Simulation summary

formula  space group  case  method  remark  result
ZrBi  P213  -  r²SCAN  -  energy above hull 10 meV/atom; cohesive energy 4.45 eV/atom; states at Fermi level 0.46 per eV per atom; unenhanced Sommerfeld coefficient 2.18 mJ/(mol K²); density 10.15 g/cm³; formation energy with spin-orbit coupling -0.428 eV/atom
orthorhombic NiGe  Pnma  +3.6% shear strain between [100] and [001]  PBEsol+DMFT  -  electronic heat capacity coefficient γ 1.474 mJ/(mol K²)
hexagonal Zr4InGaC2  P-6m2, hexagonal  -  r²SCAN  -  energy above hull 38 meV/atom; cohesive energy 6.23 eV/atom; states at Fermi level 0.28 per eV per atom; unenhanced Sommerfeld coefficient 5.28 mJ/(mol K²); density 6.72 g/cm³
monoclinic Ta4MoS10  Cm, monoclinic  -  r2SCAN+rVV10  -  energy above hull 0.0 meV/atom; cohesive energy 5.84 eV/atom; states at Fermi level 0.23 per eV per atom; unenhanced Sommerfeld coefficient 8.1 mJ/(mol K²); density 6.56 g/cm³; formation energy with spin-orbit coupling -1.163 eV/atom
ScZr2Pt9  P4/mmm  -  r²SCAN  -  energy above hull 0.0 meV/atom; cohesive energy 6.68 eV/atom; states at Fermi level 0.30 per eV per atom; unenhanced Sommerfeld coefficient 8.5 mJ/(mol K²); density 17.06 g/cm³; formation energy with spin-orbit coupling -1.099 eV/atom
gamma′-TiNi3  -  -  PBEsol+DMFT  -  electronic heat capacity coefficient γ 3.484 mJ/(mol K²)
hexagonal VSTe  P-6m2, hexagonal  -  PBEsol+DMFT  -  electronic heat capacity coefficient γ 16.965 mJ/(mol K²)
hexagonal SrMgAl4  P6/mmm, hexagonal  -  r²SCAN  -  energy above hull 60 meV/atom; cohesive energy 3.14 eV/atom; states at Fermi level 0.48 per eV per atom; unenhanced Sommerfeld coefficient 6.84 mJ/(mol K²); density 2.71 g/cm³
tetragonal ScCu2O4  I4_1/a, tetragonal  -  PBEsol+DMFT  -  electronic heat capacity coefficient γ 28.021 mJ/(mol K²)
PtNi4  I4/mmm  -  PBEsol+DMFT  -  electronic heat capacity coefficient γ 72.90 mJ/(mol K²)
monoclinic Sc9Mo11Ge4Si12  Pm, monoclinic  element: Ge  r2SCAN, harmonic  -  ratio of the lowest phonon gap's upper edge to its lower (1 if there is no gap) by r2SCAN 1.02; zero-point energy by r2SCAN 46.3 meV per atom; vibrational entropy at 298 K by r2SCAN 857 J/(mol K); mean frequency of Ge's vibrations by r2SCAN 213 cm⁻¹; mean force constant of Ge by r2SCAN 214 N/m; root-mean-square displacement of Ge along one axis at 0 K by r2SCAN 0.0354 Å
tetragonal Sc2CrNi9  P4/mmm, tetragonal  -  PBEsol+DMFT  -  electronic heat capacity coefficient γ 52.93 mJ/(mol K²)
amorphous B57N31H12 at 2.640 g/cm³  -  -  r2SCAN+rVV10  a learned potential made the glass  vibrational entropy at 300 K 0.672 k_B per atom; zero-point energy 159 meV/atom
monoclinic HgCrIrO6  C2, monoclinic  -  r²SCAN  -  energy above hull 130 meV/atom; cohesive energy 4.19 eV/atom; states at Fermi level 0.14 per eV per atom; unenhanced Sommerfeld coefficient 2.97 mJ/(mol K²); density 8.25 g/cm³; formation energy with spin-orbit coupling -1.076 eV/atom
cubic Sr3LaFe4O12  Im-3m, cubic  -  r2SCAN+U  -  energy above hull 0.0 meV/atom; states at Fermi level 0.12 per eV per atom; unenhanced Sommerfeld coefficient 5.6 mJ/(mol K²); density 5.85 g/cm³
tetragonal Y5GaS4  I4/m, tetragonal  -  r²SCAN  -  energy above hull 0.0 meV/atom; cohesive energy 5.52 eV/atom; states at Fermi level 0.29 per eV per atom; unenhanced Sommerfeld coefficient 6.8 mJ/(mol K²); density 4.82 g/cm³
GdAu2  I4/mmm  -  r²SCAN  -  energy above hull 0.0 meV/atom; cohesive energy 4.47 eV/atom; states at Fermi level 0.40 per eV per atom; unenhanced Sommerfeld coefficient 2.82 mJ/(mol K²); density 14.24 g/cm³; formation energy with spin-orbit coupling -0.858 eV/atom
orthorhombic Sr2Sn3Ge  Imm2, orthorhombic  -  r²SCAN  -  energy above hull 119 meV/atom; cohesive energy 3.35 eV/atom; states at Fermi level 0.35 per eV per atom; unenhanced Sommerfeld coefficient 4.98 mJ/(mol K²); density 5.29 g/cm³; formation energy with spin-orbit coupling -0.478 eV/atom
monoclinic Th6C3N2H  C2/m, monoclinic  -  r²SCAN  -  energy above hull 11 meV/atom; cohesive energy 6.76 eV/atom; states at Fermi level 0.42 per eV per atom; unenhanced Sommerfeld coefficient 11.8 mJ/(mol K²); density 11.05 g/cm³; formation energy with spin-orbit coupling -0.898 eV/atom
monoclinic CaCdV2O7  C2, monoclinic  -  PET-OMAD-S (machine-learned potential)  -  mean linear thermal expansion coefficient at 300 K 3.300 10⁻⁶/K; mean Grüneisen parameter at 300 K 0.358; heat capacity at constant pressure at 300 K 209.6 J/(mol K); entropy at 298.15 K 244.3 J/(mol K)
clinopyroxene CaZnGe2O6  -  -  r²SCAN  -  isochoric heat capacity (50 K) 27 J/(mol K); isochoric heat capacity (100 K) 80 J/(mol K); isochoric heat capacity (200 K) 151 J/(mol K); isochoric heat capacity (298 K) 187 J/(mol K); isochoric heat capacity (600 K) 229 J/(mol K); isochoric heat capacity (1000 K) 241 J/(mol K)
hexagonal SrAg3Zn  P6_3/mmc, hexagonal  -  r²SCAN  -  energy above hull 84 meV/atom; cohesive energy 2.52 eV/atom; states at Fermi level 0.38 per eV per atom; unenhanced Sommerfeld coefficient 4.50 mJ/(mol K²); density 7.19 g/cm³
rhombohedral SrCaIn4O8  R3m, rhombohedral  -  r²SCAN  -  isochoric heat capacity (50 K) 52 J/(mol K); isochoric heat capacity (100 K) 126 J/(mol K); isochoric heat capacity (200 K) 234 J/(mol K); isochoric heat capacity (298 K) 286 J/(mol K); isochoric heat capacity (600 K) 330 J/(mol K); isochoric heat capacity (1000 K) 342 J/(mol K)
HfZrCu2Ga2  P-6m2  -  r²SCAN  -  energy above hull 0.0 meV/atom; cohesive energy 4.74 eV/atom; states at Fermi level 0.23 per eV per atom; unenhanced Sommerfeld coefficient 3.24 mJ/(mol K²); density 9.11 g/cm³; formation energy with spin-orbit coupling -0.491 eV/atom
tetragonal MgZrN2  I4_1/amd, tetragonal  -  r2SCAN, harmonic  -  ratio of the lowest phonon gap's upper edge to its lower (1 if there is no gap) by r2SCAN 1; zero-point energy by r2SCAN 68.1 meV per atom; vibrational entropy at 298 K by r2SCAN 68.0 J/(mol K)
tetragonal HfZrMnCo  P4mm, tetragonal  -  r²SCAN  -  energy above hull 94 meV/atom; cohesive energy 5.18 eV/atom; states at Fermi level 0.73 per eV per atom; unenhanced Sommerfeld coefficient 6.88 mJ/(mol K²); density 9.28 g/cm³; formation energy with spin-orbit coupling -0.182 eV/atom
Ni5CuIn2  R-3m  -  PBEsol+DMFT  -  electronic heat capacity coefficient γ 20.160 mJ/(mol K²)
FeIr3Zn2  Cmmm  -  r²SCAN  -  energy above hull 22 meV/atom; cohesive energy 5.05 eV/atom; states at Fermi level 0.30 per eV per atom; unenhanced Sommerfeld coefficient 4.32 mJ/(mol K²); density 15.67 g/cm³; formation energy with spin-orbit coupling -0.200 eV/atom
triclinic CoTe6O13  P-1, triclinic  -  r2SCAN+U  -  vibrational entropy (50 K) 46 J/(mol K); vibrational entropy (100 K) 138 J/(mol K); vibrational entropy (200 K) 318 J/(mol K); vibrational entropy (298 K) 464 J/(mol K); vibrational entropy (600 K) 768 J/(mol K); vibrational entropy (1000 K) 1012 J/(mol K)
hexagonal iron tetraboride (FeB4)  P6_3/mmc, hexagonal  (10-10) surface plane, film thickness 9.9 Å  PBEsol+DMFT  -  electronic heat capacity coefficient γ 15.815 mJ/(mol K²)
Y3Ga4Si2  C2/m  -  r²SCAN  -  energy above hull 2 meV/atom; cohesive energy 4.42 eV/atom; states at Fermi level 0.24 per eV per atom; unenhanced Sommerfeld coefficient 5.13 mJ/(mol K²); density 5.56 g/cm³
K2Zn4Mn2Si4O15  Imm2  -  r2SCAN+U  -  isochoric heat capacity (50 K) 94 J/(mol K); isochoric heat capacity (100 K) 227 J/(mol K); isochoric heat capacity (200 K) 392 J/(mol K); isochoric heat capacity (298 K) 486 J/(mol K); isochoric heat capacity (600 K) 605 J/(mol K); isochoric heat capacity (1000 K) 645 J/(mol K)